Calculated properties

ScAuGe in P63mc by r2SCAN -> cell volume V 111.8 Å³, number of formula units Z 2
tetragonal La4Ag3Au in P4/mmm by r2SCAN -> cell volume V 220.1 Å³, number of formula units Z 1, volume per atom 27.52 Å³